Simulation summary

DFT-LDA predicts that Si4C3Ge (Pmm2) has a unit-cell volume (8 atoms) of 104.9 Å³. DFT (PBEsol) gives Ru2Cu3Al5 (C2/m) a unit-cell volume (20 atoms) of 260.3 Å³. r2SCAN meta-GGA predicts that YScNi2Sb2 (P-4m2) has a unit-cell volume of 119.8 Å³ and a number of formula units Z of 1. r2SCAN+rVV10 gives Ge5SbTe4 (I4/mmm) a unit-cell volume (20 atoms) of 510.6 Å³. PET-OMat-S (machine-learned potential) predicts that pyrite-type MgSe2 (Pa-3) has a unit-cell volume (Z = 4) of 277.0 Å³ and a volume per atom of 23.08 Å³. HSE06 hybrid DFT gives YCo2P2 (Fmmm) a unit-cell volume (Z = 4) of 272.7 Å³. DFT-LDA gives SrMg2Sb2 (P-3m1) a unit-cell volume (5 atoms) of 144.0 Å³ and a volume per atom of 28.80 Å³. r2SCAN meta-GGA predicts that CmTeF (P4/nmm) has a unit-cell volume (6 atoms) of 132.3 Å³. DFT (PBE) predicts that TiTaSiGe (Pmm2) has a unit-cell volume of 64.37 Å³ and a number of atoms in the cell of 4. r2SCAN meta-GGA predicts that CsAgH2 (R-3c) has a unit-cell volume (hexagonal axes) of 1707 Å³ and a number of formula units Z of 18. DFT (PBEsol) predicts that Cd5BeS5Se (Cm) has a unit-cell volume of 558.6 Å³ and a number of atoms in the cell of 24. r2SCAN meta-GGA predicts that BaCu2P2 (I4/mmm) has a unit-cell volume (10 atoms) of 192.4 Å³. rVV10 gives Hf2TaTe6 (C2/m) a unit-cell volume (Z = 2) of 554.2 Å³. r2SCAN meta-GGA predicts that Mg2ZnAl3 (Cm) has a unit-cell volume (Z = 2) of 225.8 Å³ and a volume per atom of 18.82 Å³. PET-OMat-S (machine-learned potential) predicts that ScGaN2 (P4/mmm) has a unit-cell volume of 43.33 Å³ and a number of formula units Z of 1. DFT-LDA predicts that SrAg3 (Pmmn) has a unit-cell volume of 176.3 Å³ and a number of atoms in the cell of 8.